{"formula": "InGaP₂(100) [P4̄m2] [zincblende (110)]/AlInP₂(112) [P4̄m2] [zincblende (110)] stack, coincidence cell 4", "xc": "r²SCAN+rVV10 with HSE06 band edges", "remark": "not checked against measurements", "valence band lineup (InGaP₂ measured from AlInP₂) [eV]": 0.30, "conduction band lineup (InGaP₂ measured from AlInP₂) [eV]": -0.10}
{"formula": "ZnO(112̄0) [P6₃mc]/ZnS(100) [F4̄3m] stack", "xc": "r²SCAN+rVV10 with dielectric-dependent hybrid r²SCAN band edges", "remark": "this method missed its lab check", "valence band lineup (ZnO measured from ZnS) [eV]": -0.74, "conduction band lineup (ZnO measured from ZnS) [eV]": -1.34, "experiment": "the interface of ZnS with ZnO: valence band offset 1.7 eV (ZnS's edge is the higher, film, 298 K, UPS), conduction band offset 2.15 eV (ZnS's edge is the higher, film, 298 K, derived from measured valence offset and band gaps, UPS plus band gaps)"}
{"formula": "AgAlTe₂(110) [I4̄2d]/CdSe(110) [F4̄3m] stack", "xc": "r²SCAN+rVV10", "remark": "not checked against measurements", "valence band lineup (AgAlTe₂ measured from CdSe) [eV]": 0.76, "conduction band lineup (AgAlTe₂ measured from CdSe) [eV]": 1.42}
{"formula": "Cs₂PtCl₆(111) [Fm3̄m]/NaYS₂(0001) [R3̄m] stack", "xc": "r²SCAN+rVV10 with HSE06 band edges", "valence band lineup (Cs₂PtCl₆ measured from NaYS₂) [eV]": -2.22, "conduction band lineup (Cs₂PtCl₆ measured from NaYS₂) [eV]": -2.24}
{"formula": "LiF(100) [Fm3̄m]/NiO(100) [Fm3̄m] stack", "xc": "r²SCAN+rVV10 with HSE06 band edges", "valence band lineup (LiF measured from NiO) [eV]": -4.26, "conduction band lineup (LiF measured from NiO) [eV]": 2.96}
{"formula": "InP(100) [F4̄3m]/Li₃NbO₄(100) [I4̄3m] stack, coincidence cell 2", "xc": "r²SCAN+rVV10 with HSE06 band edges", "valence band lineup (InP measured from Li₃NbO₄) [eV]": 3.16, "conduction band lineup (InP measured from Li₃NbO₄) [eV]": -0.941}
{"formula": "SnO(001) [P4/nmm]/SrTiO₃(100) [Pm3̄m] stack", "xc": "r²SCAN+rVV10 with HSE06 band edges", "valence band lineup (SnO measured from SrTiO₃) [eV]": 1.80, "conduction band lineup (SnO measured from SrTiO₃) [eV]": -1.29}
{"formula": "CeO₂(110) [Fm3̄m]/SrTiO₃(110) [Pm3̄m] stack", "xc": "r²SCAN+rVV10 with HSE06 band edges", "valence band lineup (CeO₂ measured from SrTiO₃) [eV]": -0.0102, "conduction band lineup (CeO₂ measured from SrTiO₃) [eV]": 0.132}